Crystal & Space group & System & Theory & Result \\
\hline
rhombohedral double perovskite Ba₂BiTaO₆ & - & neutral Bi-site vacancy (V_Bi), 40 atoms per supercell & r²SCAN & mean outward shift of the defect site's first shell of neighbours 0.010 Å; largest shift of a host atom 0.334 Å \\
In₇AlP₄As₄ & Cmm2 & neutral P-site vacancy (V_P) (next to 4 In), 32 atoms per supercell & r²SCAN & mean outward shift of the defect site's first shell of neighbours -0.144 Å; largest shift of a host atom 0.786 Å \\
Pb₂Cd₂SnSe₅ & C2/m & neutral Sn on the Se site (Sn_Se) (next to 6 Pb), 30 atoms per supercell & r²SCAN & mean outward shift of the defect site's first shell of neighbours 0.000 Å; largest shift of a host atom 0.097 Å \\
Pb₄SnS₄Se & C2/m & neutral Sn on the Pb site (Sn_Pb) (next to 6 S), 30 atoms per supercell & r²SCAN & mean outward shift of the defect site's first shell of neighbours -0.045 Å \\
Pd₄Cu₃In₂ & C2/m & neutral Cu on the In site (Cu_In), 36 atoms per supercell & r²SCAN & mean outward shift of the defect site's first shell of neighbours -0.070 Å; largest shift of a host atom 0.121 Å \\
AgVF₆ & R-3 & neutral vanadium-site vacancy (v_V), 32 atoms per supercell & r²SCAN & mean outward shift of the defect site's first shell of neighbours 0.546 Å; largest shift of a host atom 0.570 Å \\
Rh₃Ga₄ & R-3m & neutral Rh-site vacancy (V_Rh) (11-fold site), 28 atoms per supercell & r²SCAN & mean outward shift of the defect site's first shell of neighbours -0.007 Å; largest shift of a host atom 0.098 Å \\
Y₅Zr₃N₈ & R-3m & neutral Y-site vacancy (V_Y) (site 1 of 3), 32 atoms per supercell & r²SCAN & mean outward shift of the defect site's first shell of neighbours 0.086 Å; largest shift of a host atom 0.124 Å \\
BaPd₅Au₇ & C2 & neutral Au-site vacancy (V_Au) (next to 8 Au, 1 Ba and 5 Pd), 26 atoms per supercell & r²SCAN & mean outward shift of the defect site's first shell of neighbours -0.040 Å; largest shift of a host atom 0.247 Å \\
Ag₃GaBi₃S₈ & R-3m & neutral Ga on the S site (Ga_S) (5-fold site), 30 atoms per supercell & r²SCAN & mean outward shift of the defect site's first shell of neighbours 0.012 Å; largest shift of a host atom 0.695 Å \\
Ta₃NbV₂C₆ & P4mm & neutral C-site vacancy (v_C) (next to 1 Nb and 5 Ta), 48 atoms per supercell & r²SCAN & mean outward shift of the defect site's first shell of neighbours 0.049 Å; largest shift of a host atom 0.112 Å \\
Sc₄Hf₃ZrN₈ & R-3m & neutral Zr on the Hf site (Zr_Hf), 32 atoms per supercell & r²SCAN & mean outward shift of the defect site's first shell of neighbours 0.026 Å; largest shift of a host atom 0.026 Å \\
BaSrPBr & R3m & neutral Sr-site vacancy (V_Sr), 28 atoms per supercell & r²SCAN & mean outward shift of the defect site's first shell of neighbours 0.175 Å; largest shift of a host atom 0.216 Å \\
Rb2KTlI4 & P2/m & neutral I vacancy (next to 1 K, 3 Rb and 2 Tl), 32-atom cell & r²SCAN & mean outward shift of the defect site's first shell of neighbours -0.102 Å; largest shift of a host atom 0.506 Å \\
La₂AgSi₂ & P4/mbm & neutral Ag on the Si site (Ag_Si), 30 atoms per supercell & r²SCAN & mean outward shift of the defect site's first shell of neighbours 0.089 Å; largest shift of a host atom 0.136 Å \\